Simulation summary

| Formula | Space group | System | Theory | Remark | Result |
|---|---|---|---|---|---|
| LaIr2P | Cmcm | - | r2SCAN | - | P 3p PDOS per atom integrated over occupied states 3.4; centroid of the occupied P 3p PDOS (E_F = 0) -5.86 eV |
| Mg2PN3 | Cmc2_1 | - | r²SCANh | - | calculated smallest direct gap 5.77 eV; volumetric mass density 3.14 g cm⁻³; energy relative to competing phases -249 meV atom⁻¹ |
| YSiBO5 | P3_1 | - | r2SCAN | - | dimensionless Fröhlich coupling strength for electrons 5.03; binding energy of the electron polaron 362 meV; hole Fröhlich parameter α_h 7.09; effective LO phonon energy ħω_LO 67 meV |
| polar orthorhombic hafnia | - | interstitial lanthanum diffusion, triply positive | r2SCAN | In r2SCAN a form with the displaced host atom further from the guest, or the host further rearranged, lies up to 0.3 eV below the lowest compact form; The r2SCAN search in 96 sites also met a path whose top is at only about 2.9 eV; this method missed its lab check | activation energy for migration along [0 0 1] 3.14 eV |
| SrPtCu2 | Pmmn | - | r2SCAN | - | Sr 4d PDOS at E_F (states/eV/Sr atom) 0.29; Pt 5d PDOS at E_F (states/eV/Pt atom) 0.18; Cu 3d PDOS at E_F (states/eV/Cu atom) 0.091 |
| Zr3Co2NiAl3 | P-62m | - | r2SCAN | - | magnetic moment 0.00 μ_B/atom |
| MgCo3MnO8 | C2 | - | r²SCAN+U | - | E_form -1.54 eV per atom |
| NbZrSnSe6 | R3 | - | r²SCAN+rVV10 | - | atomic volume 25.4 A^3/atom |
| LaRuSiN | P4/nmm | - | r2SCAN | - | D(E_F) 0.22 per eV per atom |
| ErCu2Si2(103) | I4/mmm | Cu-terminated, with Si beneath | r2SCAN | - | mean tensile surface stress (τ_11 + τ_22)/2 0.6 N/m |
| Ba3Au4In4 | Immm | - | r2SCAN | - | D(E_F) 0.39 per eV per atom |
| C8H8Cu3I3N6S | P-1 | - | r²SCAN+rVV10 | - | electron m* at 15° relative to [1−10] 2.1 m₀; electron m* at 8° relative to [10−1] 6.3 m₀; electron m* at 24° relative to [111] 12 m₀ |